{"compound": "Ra2YCu2CoO7", "space_group": "Pmmm", "method": "r2SCAN+U", "cell volume V [Å³]": 182.4, "number of atoms in the cell": 13}
{"compound": "calcium bismuth oxide CaBiO3", "space_group": "R3, No. 146", "method": "DFT (PBEsol)", "cell volume V (hexagonal axes) [Å³]": 441.0, "number of formula units Z": 6}
{"compound": "intermetallic Pt5Al6", "space_group": "Immm, No. 71", "method": "DFT (PBEsol)", "cell volume V (22 atoms) [Å³]": 329.9, "volume per atom [Å³]": 14.99}
{"compound": "intermetallic LaPdGa5", "space_group": "P4/mmm, No. 123", "method": "WC", "cell volume V (7 atoms) [Å³]": 136.0}
{"compound": "NaCd2AlSe3S", "space_group": "Cm, No. 8", "method": "MACE-MPA-0 (machine-learned potential)", "cell volume V (Z = 2) [Å³]": 442.8}
{"compound": "intermetallic Ba2Au2Zn", "space_group": "C2/m, No. 12", "method": "HSE03", "cell volume V (Z = 4) [Å³]": 624.1, "volume per atom [Å³]": 31.20}
{"compound": "cadmium selenide CdSe", "space_group": "P63mc, No. 186", "method": "PBEsol+D3(BJ)", "cell volume V (Z = 10) [Å³]": 540.8}
{"compound": "K2GeTeO6", "space_group": "R3", "method": "DFT (r2SCAN)", "cell volume V (hexagonal axes) [Å³]": 427.2, "number of formula units Z": 3}
{"compound": "intermetallic LuNiIn2", "space_group": "Cmcm, No. 63", "method": "PET-MAD-S 1.6 (machine-learned potential)", "cell volume V (16 atoms) [Å³]": 313.0}
{"compound": "lanthanum copper silicide La3Cu2Si4", "space_group": "P-62m, No. 189", "method": "DFT (r2SCAN)", "cell volume V [Å³]": 193.2, "number of atoms in the cell": 9}
{"compound": "lithium lutetium hydride LiLuH4", "space_group": "I41/a, No. 88", "method": "PET-MAD-S 1.6 (machine-learned potential)", "cell volume V [Å³]": 238.4, "number of formula units Z": 4, "volume per atom [Å³]": 9.933}
{"compound": "intermetallic SrNiPtAl5", "space_group": "Imm2, No. 44", "method": "DFT (r2SCAN)", "cell volume V (Z = 2) [Å³]": 291.4, "volume per atom [Å³]": 18.21}